Simulation summary

Calculations on Y₅ZrIr₆ (#65) with r²SCAN yield a width of hyperbolic range of 0.00 eV and a mean interband ε2 from 800 to 2500 nm of 43.
Calculations on Y₂Cu₄Zn₃Al (#115) with r²SCAN yield a width of hyperbolic range of 0.00 eV and a mean interband ε2 from 800 to 2500 nm of 37.
Calculations on Gd₂Co₇ (#166) with r²SCAN yield a width of hyperbolic range of 0.00 eV and a mean interband ε2 from 800 to 2500 nm of 46.
With r²SCAN, we obtain for Sc₃Ag₄Ga₂ (#12) a width of hyperbolic range of 0.00 eV and a mean interband ε2 from 800 to 2500 nm of 34.
With r²SCAN, we obtain for Sc₆Ge₂BiTe₃ (#12) a width of hyperbolic range of 0.00 eV and a mean interband ε2 from 800 to 2500 nm of 8.1.
With r²SCAN, we obtain for Hf₂Zr₃Rh₃ (#71) a width of hyperbolic range of 0.00 eV and a mean interband ε2 from 800 to 2500 nm of 47.
Calculations on Cu₅As (#189) with r²SCAN yield a width of hyperbolic range of 0.00 eV and a mean interband ε2 from 800 to 2500 nm of 28.
Calculations on Ba₃Mg₇In₂ (#10) with r²SCAN yield a width of hyperbolic range of 0.00 eV and a mean interband ε2 from 800 to 2500 nm of 32.
With r²SCAN, we obtain for Ca₃PtSn₅ (#189) a width of hyperbolic range of 0.00 eV and a mean interband ε2 from 800 to 2500 nm of 28.
Calculations on CoNi₂ (#63) with r²SCAN yield a width of hyperbolic range of 0.00 eV and a mean interband ε2 from 800 to 2500 nm of 40.
With r²SCAN, we obtain for BaC8 (P6/mmm) a width of hyperbolic range of 0.38 eV and a mean interband ε2 from 800 to 2500 nm of 12.
With r2SCAN+rVV10, we obtain for La₆P₃SeS₂ (#12) a width of hyperbolic range of 0.00 eV and a mean interband ε2 from 800 to 2500 nm of 1.1.
With r²SCAN, we obtain for CaPt₂Al₂ (#129) a width of hyperbolic range of 0.00 eV and a mean interband ε2 from 800 to 2500 nm of 53.
With r²SCAN, we obtain for HfTiNbPd (#99) a width of hyperbolic range of 0.00 eV and a mean interband ε2 from 800 to 2500 nm of 48.
Calculations on Ag2AlSn (P4/mmm) with r²SCAN yield a width of hyperbolic range of 0.00 eV and a mean interband ε2 from 800 to 2500 nm of 43.
Calculations on YZn₆Ga₂ (#123) with r²SCAN yield a width of hyperbolic range of 0.00 eV and a mean interband ε2 from 800 to 2500 nm of 47.